Simulation summary

crystal & symmetry & theory & result \\
\hline
L12 Pd₃Au & Pm3̄m & PET-OMAD-S (machine-learned potential) & cell volume 60.49 Å³; number of atoms in the cell 4 \\
CaIr₂P₂ & P3₂21 & r2SCAN+rVV10 & cell volume (Z = 3) 265.2 Å³ \\
ZrNbN₂ & R3̄m & r2SCAN & cell volume (hexagonal axes, 12 atoms) 136.2 Å³; volume per atom 11.35 Å³ \\
Rb2TlKH4 & Cmmm & r2SCAN & cell volume 379.3 Å³; number of atoms in the cell 16 \\
CaCo₂As₂ & I4/mmm & r2SCAN+rVV10 & cell volume (Z = 2) 160.0 Å³; volume per atom 16.00 Å³ \\
Zr₇B₃ & Cmcm & r2SCAN & cell volume (Z = 4) 698.0 Å³ \\
Hf₂TiS₃ & P6̄2c & r2SCAN & cell volume (Z = 2) 197.6 Å³; volume per atom 16.47 Å³ \\
CoPtNi₂Si₄ & Pm & PBEsol & cell volume 100.0 Å³; number of atoms in the cell 8 \\
Ti₂CN & Pmm2 & r2SCAN & cell volume (Z = 1) 41.03 Å³; volume per atom 10.26 Å³ \\
CsK₂Zn₃Sb₃ & P6₃/mcm & r2SCAN+rVV10 & cell volume 585.5 Å³; number of atoms in the cell 18 \\
fluorite-type SiO2 & Fm-3m & r2SCAN & cell volume (Z = 4) 93.04 Å³; volume per atom 7.753 Å³ \\
Li2SnS3 & Cmc21 & PBE & cell volume (24 atoms) 547.7 Å³ \\
NaAlSn₂O₆ & R3 & PBEsol & cell volume (hexagonal axes) 337.6 Å³; number of atoms in the cell 30; volume per atom 11.25 Å³ \\
PNH₃Cl₃ & Cm & r2SCAN & cell volume 303.7 Å³; number of formula units Z 2; volume per atom 18.98 Å³ \\
Pd₅Cu₂Zn₂ & Cm & r2SCAN & cell volume (18 atoms) 249.5 Å³; volume per atom 13.86 Å³ \\
CuAu-ordered CuInS2 & P-4m2 & PBEsol & cell volume 83.16 Å³; number of atoms in the cell 4 \\
PtAg3 & Pm-3m & r2SCAN & cell volume 66.52 Å³; number of atoms in the cell 4; volume per atom 16.63 Å³ \\
Mn₃Si & P6₃/mmc & r2SCAN & cell volume 100.8 Å³; number of atoms in the cell 8 \\
Co₂FeAl & Fm3̄m & r2SCAN & cell volume (16 atoms) 181.1 Å³ \\
BaBi₂O₆ & Fddd & MACE-MPA-0 (machine-learned potential) & cell volume (72 atoms) 1316 Å³; volume per atom 18.28 Å³ \\
K3BAs2 & C2/c & r2SCAN & cell volume (24 atoms) 745.4 Å³; volume per atom 31.06 Å³ \\
Zr₅TiN₆ & C2/m & r2SCAN & cell volume (24 atoms) 280.1 Å³; volume per atom 11.67 Å³ \\
SrTiNi₂Bi₂ & R3m & vdW-DF-cx & cell volume (hexagonal axes) 400.1 Å³; number of atoms in the cell 18 \\
TiAl2 & Cmmm & PBEsol & cell volume (12 atoms) 186.8 Å³; volume per atom 15.57 Å³ \\
ZrSi₂C₃ & Imm2 & AM05 & cell volume (Z = 2) 144.3 Å³ \\
CeTeO₅ & C2/c & r2SCAN & cell volume 397.0 Å³; number of atoms in the cell 28 \\
Ti₃CSb & Imma & r2SCAN & cell volume (Z = 4) 302.8 Å³; volume per atom 15.14 Å³ \\
Heusler LiAg₂Sn & - & PET-OMat-S (machine-learned potential) & cell volume 300.1 Å³; number of atoms in the cell 16 \\
Y₄B & P3̄1m & r2SCAN & cell volume (Z = 8) 1106 Å³ \\
SmPdZn & P6̄2m & BEEF-vdW & cell volume 199.7 Å³; number of atoms in the cell 9 \\
Ag₃SbO₄ & P4₁ & r2SCAN & cell volume (Z = 4) 446.4 Å³; volume per atom 13.95 Å³ \\
ordered Ta₀.₅Nb₀.₅P & C2 & PBE & cell volume (24 atoms) 383.6 Å³; volume per atom 15.98 Å³ \\